Simulation summary

formula; symmetry; system; functional; cleavage energy [J/m2]
VSiTe; P4/nmm; two-dimensional crystal, 1L nanosheet; r2SCAN+D3(BJ); 0.57